First-principles data

## tetragonal CaCr2O6S2Sr4 in P-4m2
r2SCAN meta-GGA results
mean atoms-in-molecules (AIM) charge on Sr: 1.57 e
mean atoms-in-molecules (AIM) charge on Ca: 1.47 e
mean atoms-in-molecules (AIM) charge on Cr: 1.75 e
mean atoms-in-molecules (AIM) charge on O: -1.37 e
mean atoms-in-molecules (AIM) charge on S: -1.50 e

## Mg2SeCl2 in P-3m1
rev-vdW-DF2 results
wavenumber of the lowest-lying optical phonon at the Brillouin zone centre (negative if imaginary): 93.89 cm⁻¹
average lattice thermal conductivity at 300 K: 4.228 W/mK
basal-plane (⊥ c) lattice thermal conductivity at T = 300 K: 5.768 W/mK
κ_ph ∥ c at 300 K: 1.146 W/mK
directionally averaged lattice thermal conductivity at 300 K without isotope scattering: 4.306 W/mK

## orthorhombic Au2Bi3Ca3 in Cmcm
r2SCAN+rVV10 results
mean atoms-in-molecules (AIM) charge on Ca: 1.40 e
mean atoms-in-molecules (AIM) charge on Au: -1.03 e
mean atoms-in-molecules (AIM) charge on Bi: -0.72 e

## Hf4VSn3 in I4/mcm
r2SCAN meta-GGA results
resistivity–mean free path product along the worst axis: 62.2 ×10⁻¹⁶ Ω m²

## orthorhombic CdCl4Na2 in Pbam
r2SCAN meta-GGA results
1D u_rms(Na) at 0 K: 0.080 angstrom
1D u_rms(Cd) at 0 K: 0.046 angstrom
1D u_rms(Cl) at 0 K: 0.062 angstrom

## MnHfO3 in R-3, (0001) surface, ending in Mn over 3 O
r2SCAN+U results
surface relaxation Δz of the outer Mn atoms (relative to the slab center, outward positive): -0.51 angstrom

## orthorhombic BrClF2Rb4 in Imma
r2SCAN+rVV10 results
formation energy relative to the convex hull: 49 meV per atom
cohesive energy of the solid: 3.46 eV per atom
crystal density: 3.59 g/cc

## Cu2Au7Ga2 in C2/m
r2SCAN meta-GGA results
mean atoms-in-molecules (AIM) charge on Cu: 0.25 e
mean atoms-in-molecules (AIM) charge on Au: -0.25 e
mean atoms-in-molecules (AIM) charge on Ga: 0.63 e

## TiV4Mo in F-43m
r2SCAN meta-GGA results
main component V_zz of the EFG tensor at Ti: 0.00 ×10²¹ V/m²
main component V_zz of the EFG tensor at V: 3.66 ×10²¹ V/m²
electric field gradient asymmetry η at the vanadium nucleus: 0.00
magnitude of C_Q(V): 4.60 MHz
highest pure quadrupole resonance frequency of vanadium: 0.986 MHz
main component V_zz of the EFG tensor at Mo: 0.00 ×10²¹ V/m²

## NbAuSn2 in P1
r2SCAN meta-GGA results
E_form: -0.04 eV per atom

## CaSnO3 in R-3, electrons
HSE06 with spin–orbit coupling results
Seebeck coefficient (1e+18 cm⁻³ doping, 300 K): -371 uV/K
Seebeck coefficient (1e+19 cm⁻³ doping, 300 K): -183 uV/K
Seebeck coefficient (1e+20 cm⁻³ doping, 300 K): -54 uV/K

## tetragonal AlPdRuSc in P4mm
r2SCAN meta-GGA results
free-carrier plasma frequency: 3.50 eV
v_F,rms: 5.21 ×10⁵ m/s
product of electrical resistivity ρ and carrier mean free path λ: 22.4 ×10⁻¹⁶ Ω m²
lowest plasma frequency ω_p: 2.61 eV
ħω_p (max): 3.87 eV
resistivity–mean free path product along the best axis: 20.3 ×10⁻¹⁶ Ω m²